Computed values

Formula & Symmetry & Functional & Result \\
\hline
Cu4Al & P213 & r2SCAN & volume of the conventional unit cell (Z = 4) 243.8 Å³; volume per atom 12.19 Å³ \\
TcCsF6 & #166 & r2SCAN & volume of the conventional unit cell (hexagonal axes, Z = 3) 430.2 Å³ \\
Co2ZrCa & #123 & r2SCAN & volume of the conventional unit cell (4 atoms) 72.15 Å³ \\
PbSiCSn & #160 & rev-vdW-DF2 & volume of the conventional unit cell (hexagonal axes) 503.7 Å³; number of atoms in the cell 24 \\
delafossite NiAgO2 & #166 & PET-OMat-S (machine-learned potential) & volume of the conventional unit cell (hexagonal axes) 143.8 Å³; number of atoms in the cell 12; volume per atom 11.98 Å³ \\
CdI2-type CoO2 & - & r2SCAN+U+rVV10 & volume of the conventional unit cell 29.55 Å³; number of atoms in the cell 3 \\
Al3Pt2Sc2Si & #8 & r2SCAN & volume of the conventional unit cell 268.2 Å³; number of formula units Z 2; volume per atom 16.76 Å³ \\
SrPbTiSnO6 & F-43m & PBE+U & volume of the conventional unit cell 528.5 Å³; number of formula units Z 4 \\
orthorhombic IrSi & - & PET-OMAD-S (machine-learned potential) & volume of the conventional unit cell 111.8 Å³; number of atoms in the cell 8 \\
ZrTl2Br2Cl4 & #12 & r2SCAN+rVV10 & volume of the conventional unit cell 518.4 Å³; number of atoms in the cell 18 \\
HfTeHI & #160 & r2SCAN+D3(BJ) & volume of the conventional unit cell (hexagonal axes) 271.8 Å³; number of atoms in the cell 12 \\
InHg2AgS4 & #8 & r2SCAN+rVV10 & volume of the conventional unit cell 398.6 Å³; number of atoms in the cell 16; volume per atom 24.91 Å³ \\
GaMgPt2 & #123 & mBEEF & volume of the conventional unit cell (4 atoms) 59.04 Å³; volume per atom 14.76 Å³ \\
spinel Ni3S4 & - & PBEsol & volume of the conventional unit cell 806.4 Å³; number of formula units Z 8 \\
Ag4PdSr & #187 & SG4 & volume of the conventional unit cell 121.3 Å³; number of atoms in the cell 6 \\
Al2InCo3 & #123 & rSCAN & volume of the conventional unit cell (Z = 1) 74.35 Å³ \\